Task: estimate the r²SCAN+rVV10 result for V2In [I4/mmm].
Answer: unit cell volume 94.26 Å³ and number of atoms in the cell 6

Q: What does PET-OMAD-S (machine-learned potential) give for ordered Mg<sub>0.5</sub>Zn<sub>0.5</sub>O [P4/mmm]?
A: The volume of the unit cell is 38.19 Å³ and the number of atoms in the cell is 4.

Q: What does PBEsol give for ordered Si<sub>0.5</sub>Ge<sub>0.5</sub> [P-3m1]?
A: The cell volume V (4 atoms) is 85.13 Å³.

Q: What does r2SCAN give for Ti<sub>2</sub>V<sub>3</sub>Fe [R-3m]?
A: The unit cell volume (hexagonal axes, 18 atoms) is 252.7 Å³ and the volume per atom is 14.04 Å³.

Task: estimate the r2SCAN result for MgTi<sub>5</sub>Ni<sub>6</sub> [Immm].
Answer: unit cell volume 325.3 Å³, number of formula units Z 2 and volume per atom 13.55 Å³

Task: estimate the HSE06 result for Zn<sub>2</sub>Mn<sub>2</sub>Nb<sub>2</sub>O<sub>9</sub> [P-3c1].
Answer: volume of the conventional unit cell 340.8 Å³, number of formula units Z 2 and volume per atom 11.36 Å³

Task: estimate the r2SCAN result for Na2CdSiSe4 [I-4].
Answer: unit cell volume 443.8 Å³ and number of formula units Z 2

Task: estimate the BLYP result for Mo<sub>3</sub>Ag [Pm-3n].
Answer: conventional cell volume (Z = 2) 134.5 Å³

Q: What does LDA give for beta-Zn<sub>2</sub>V<sub>2</sub>O<sub>7</sub> [C2/m] (remark: doubtful: it relaxed to a cell whose proportions differ from the given one's by over 8%)?
A: The unit cell volume (Z = 2) is 255.8 Å³.

Task: estimate the PBEsol result for Pd4CoNi4 [I4/mmm].
Answer: unit-cell volume (Z = 2) 223.1 Å³

Task: estimate the HSE06 result for Ta<sub>2</sub>NbN<sub>3</sub> [Amm2].
Answer: unit cell volume 128.0 Å³ and number of formula units Z 2

Q: What does r²SCAN+U give for Ba<sub>2</sub>FeTiO<sub>6</sub> [P3m1]?
A: The cell volume V (30 atoms) is 393.3 Å³.

Q: What does PBEsol give for layered perovskite Sr<sub>2</sub>MoO<sub>4</sub> [I4/mmm]?
A: The cell volume V (14 atoms) is 192.5 Å³.

Q: What does r²SCAN+U give for Cu<sub>3</sub>MgCr<sub>4</sub>O<sub>12</sub> [Im-3]?
A: The unit cell volume (40 atoms) is 373.6 Å³.

Q: What does r2SCAN give for Cs6Ti7Te14 [R-3]?
A: The volume of the unit cell (hexagonal axes) is 2762 Å³ and the number of formula units Z is 3.

Q: What does r²SCANh give for MgHg2Cd2Te5 [I-4m2]?
A: The cell volume is 696.8 Å³ and the number of formula units Z is 2.